UPuCl<sub>8</sub> in I-4 / r2SCAN+U / volume: 25.9 Å³ per atom
Rb<sub>2</sub>MnVF<sub>6</sub> in P-6m2 / r2SCAN+U / density: 4.10 g/cm³
Be7BP3 in R3m / r2SCAN+rVV10 / density: 2.27 g/cm³ / energy above competing phases: 70 meV/atom / cohesive energy: 4.19 eV/atom
HfNb<sub>4</sub>C<sub>5</sub> in R-3m, under biaxial strain of +2.4% in the (0001) plane / DFT (PBE) / lattice constant a: 3.270 Å / lattice constant c: 38.47 Å / density: 8.533 g/cm³ / mean distance to the nearest neighbour: 2.273 Å / shortest distance from Nb to its first shell of neighbours: 2.254 Å / longest distance from Nb to its first shell of neighbours: 2.293 Å
HfZr<sub>3</sub>Se<sub>7</sub>S in C2 / GFN1-xTB (tight binding) / calculated band gap: 0.54 eV
Zr<sub>3</sub>CdN in Pm-3m / anisotropic Eliashberg theory in PBEsol / superconducting temperature by anisotropic Eliashberg theory: 0.3 K
LiSrBi<sub>2</sub>I in P4/nmm / rev-vdW-DF2 / density: 6.90 g/cm³ / energy above competing phases: 9 meV/atom / states at Fermi level: 0.35 per eV per atom
CaCuGa<sub>3</sub> in I4mm / DFT (r2SCAN) / formation energy: -0.43 eV per atom